Task: estimate the r2SCAN+rVV10 result for monoclinic Sb₃Te₂S₈ in No. 12.
Answer: unit cell volume 690.0 Å³ and number of formula units Z 2

Task: estimate the GGA-PBE result for tetragonal HfTi₂Mo₂ in No. 139.
Answer: unit cell volume (10 atoms) 173.4 Å³

Task: estimate the HSE result for orthorhombic CaTaF₇ in No. 44.
Answer: unit cell volume (Z = 2) 283.0 Å³ and volume per atom 15.72 Å³

Task: estimate the r²SCAN result for cubic ScRhTe in No. 216.
Answer: unit cell volume 247.2 Å³, number of formula units Z 4 and volume per atom 20.60 Å³

Q: What does rev-vdW-DF2 give for tetragonal BaCuSn₃ in No. 107?
A: The unit cell volume is 280.7 Å³ and the number of atoms in the cell is 10.

Task: estimate the HSE result for VW in Fd-3m.
Answer: unit cell volume 231.0 Å³ and number of atoms in the cell 16

Q: What does r²SCAN give for orthorhombic Sc₂ZrO in No. 65?
A: The unit cell volume (8 atoms) is 140.8 Å³.

Task: estimate the r²SCAN result for V10CoNi in C2/m.
Answer: unit cell volume (24 atoms) 303.2 Å³ and volume per atom 12.63 Å³

Q: What does MACE-MPA-0 (machine-learned potential) give for tetragonal BaPbHfZrO₆ in No. 82?
A: The unit cell volume is 295.5 Å³ and the number of atoms in the cell is 20.

Q: What does r²SCAN give for orthorhombic VTaGe₄ in No. 26?
A: The unit cell volume is 192.3 Å³ and the number of atoms in the cell is 12.

Task: estimate the HSE result for tetragonal ErAu₂ in No. 139.
Answer: unit cell volume (Z = 2) 121.9 Å³

Q: What does PBE+U give for orthorhombic Na₂FeSnO₄ in No. 31?
A: The unit cell volume is 247.8 Å³, the number of formula units Z is 2 and the volume per atom is 15.49 Å³.

Q: What does GGA-PBE give for fluorite-type NiSi₂?
A: The unit cell volume is 161.9 Å³ and the number of atoms in the cell is 12.

Q: What does PET-OMAD-S (machine-learned potential) give for orthorhombic WTi₃Si₂Ge₂ in No. 25?
A: The unit cell volume (Z = 1) is 119.7 Å³.

Task: estimate the GGA-PBEsol result for tetragonal MnAu₂ in No. 139.
Answer: unit cell volume 95.85 Å³ and number of atoms in the cell 6

Task: estimate the WC result for tetragonal Li₄HfS₄ in No. 121.
Answer: unit cell volume 388.8 Å³ and number of atoms in the cell 18

Task: estimate the GGA-PBEsol result for orthorhombic TiGe₃O₈ in No. 71.
Answer: unit cell volume 237.6 Å³ and number of atoms in the cell 24

Task: estimate the rev-vdW-DF2 result for tetragonal ordered Sn₀.₅Ge₀.₅O in No. 129.
Answer: unit cell volume 128.3 Å³ and number of atoms in the cell 8

Q: What does GGA-PBE give for orthorhombic BaC₈ in No. 70?
A: The unit cell volume is 896.5 Å³ and the number of formula units Z is 8.

Task: estimate the MACE-MPA-0 (machine-learned potential) result for monoclinic MgCrF₅ in No. 15.
Answer: unit cell volume (28 atoms) 358.4 Å³

Q: What does r2SCAN+rVV10 give for rhombohedral Zn₂TeSe in No. 160?
A: The unit cell volume (hexagonal axes) is 303.0 Å³ and the number of formula units Z is 3.

Task: estimate the r2SCAN+D4+SOC result for orthorhombic Rb₂Li₂TeSe in No. 74.
Answer: unit cell volume 705.2 Å³, number of formula units Z 4 and volume per atom 29.38 Å³

Task: estimate the r2SCAN+D4 result for skutterudite RhAs₃.
Answer: unit cell volume (32 atoms) 607.4 Å³

Q: What does SG4 give for AgCuAl2Te4 in I-4?
A: The unit cell volume is 451.2 Å³ and the number of formula units Z is 2.

Task: estimate the r2SCAN+rVV10 result for Zn3Sb2As2O6F6 in Fmm2.
Answer: unit cell volume (Z = 4) 1040 Å³

Q: What does BEEF-vdW give for tetragonal CeCuOSe in No. 129?
A: The unit cell volume (8 atoms) is 144.8 Å³.

Task: estimate the r²SCAN result for rhombohedral Ag₇Hf₆F₃₁ in No. 148.
Answer: unit cell volume (hexagonal axes, 132 atoms) 1630 Å³

Task: estimate the r²SCAN result for orthorhombic MgNiIr in No. 63.
Answer: unit cell volume 344.4 Å³, number of atoms in the cell 24 and volume per atom 14.35 Å³

Task: estimate the r²SCAN result for orthorhombic Sr₂Ag₂O₃ in No. 59.
Answer: unit cell volume 277.5 Å³, number of atoms in the cell 14 and volume per atom 19.82 Å³

Task: estimate the GGA-PBEsol result for Zn4SSe3 in Cm.
Answer: unit cell volume 345.0 Å³ and number of formula units Z 2

Task: estimate the MACE-MPA-0 (machine-learned potential) result for monoclinic MgTiSiO₅ in No. 9.
Answer: unit cell volume (Z = 4) 369.8 Å³

Q: What does r²SCAN give for trigonal ZnTaN₂ in No. 156?
A: The unit cell volume (80 atoms) is 993.6 Å³ and the volume per atom is 12.42 Å³.